Calculated properties

[DFT (r2SCAN)] triclinic Sr2MgZn2Sn2(PO4)4 (space group P1, triclinic): elastic stiffness constant C45 = -0.5 GPa, elastic stiffness constant C46 = 5.3 GPa, elastic stiffness constant C56 = -2.5 GPa
[r2SCAN+rVV10] cubic SiGe(110)/cubic FeS2(100) interface: W_sep = 1.48 J/m^2, shortest interfacial contact distance = 2.22 Å, interface dipole = 0.294 eV
[r2SCAN+U] rhombohedral NiPdF6 (space group R-3, rhombohedral): vib. free energy (50 K) = 58 meV atom⁻¹, vib. free energy (100 K) = 57 meV atom⁻¹, vib. free energy (200 K) = 47 meV atom⁻¹, vib. free energy (298 K) = 29 meV atom⁻¹, vib. free energy (600 K) = -64 meV atom⁻¹, vib. free energy (1000 K) = -244 meV atom⁻¹
[TASK] trigonal Al6PAs5 (space group P3m1, trigonal), same cell size and shape as Ga6PAs5: computed energy band gap = 2.75 eV